DFT results

C₁₀H₁₈O₄Sn₂ in P-1 / r2SCAN+rVV10 / C44 17.6 GPa / C55 10.6 GPa / C66 9.4 GPa / C14 6.2 GPa / C15 3.5 GPa / C16 6.4 GPa
CuCa₂Sb₂ in Cmc2₁ / r2SCAN+rVV10 / C44 11.0 GPa / C55 28.4 GPa / C66 40.6 GPa
TiSc₂NiO₆ in R3 / r2SCAN+U and HSE06 / C11 327 GPa / C12 165 GPa / C13 119 GPa / C33 261 GPa / C44 87.3 GPa / C14 7.0 GPa
C10H10Na2O8S2 in P21/c / r2SCAN+rVV10 / C11 22.5 GPa / C12 11.0 GPa / C13 3.4 GPa / C22 39.7 GPa / C23 11.2 GPa / C33 24.8 GPa
TaTi₂S₆ in C2/m / r2SCAN+rVV10 / C11 50.1 GPa / C12 20.6 GPa / C13 49.0 GPa / C22 163 GPa / C23 22.4 GPa / C33 76.6 GPa
C₂₄H₂₄MnN₆O₈S₂ in P-1 / r2SCAN+rVV10 / C45 -5.1 GPa / C46 1.3 GPa / C56 -4.1 GPa
MnAsTe₄ in P2/m / r2SCAN+rVV10 / C11 36.3 GPa / C12 29.1 GPa / C13 22.3 GPa / C22 52.2 GPa / C23 30.8 GPa / C33 65.1 GPa
AlGa₂Ti₉ in P4/mmm / r2SCAN / C11 161 GPa / C12 77.7 GPa / C13 89.3 GPa / C33 173 GPa / C44 94.5 GPa / C66 96.8 GPa
KZrHP₂O₈ in P2/c / r2SCAN / C44 29.5 GPa / C55 11.7 GPa / C66 37.5 GPa / C15 1.2 GPa / C25 -10.7 GPa / C35 -1.0 GPa
Mo₂CaBa₃O₉ in C2 / r2SCAN+U and HSE06 / C44 75.0 GPa / C55 78.0 GPa / C66 70.0 GPa / C15 -9.7 GPa / C25 12.5 GPa / C35 3.4 GPa
Ta₃In₂Te₆ in R32 / r2SCAN+rVV10 / C11 101 GPa / C12 25.2 GPa / C13 19.0 GPa / C33 67.3 GPa / C44 22.4 GPa / C14 -0.1 GPa
CrCo₃O₈ in C2/m / r2SCAN+U+rVV10 / C46 36.7 GPa